DFT results

We ran r2SCAN+DMFT at 600 K with no U on the anions and a fixed double counting on Co2Ge2NSr2 [C2/m, #12] and found that its DMFT luminous transmittance of a 10 nm thick metallic film is 39 %, its paramagnetic gap from the DMFT optics calculation is 0.0 eV, its DMFT optical spectral weight below 0.5 eV relative to band theory is 95 %, its DMFT absorption coefficient at 5000 nm is 26.9 per μm, its R(5000 nm) from DMFT is 86 % and its DMFT solar absorptance of a flat surface is 48.1 %.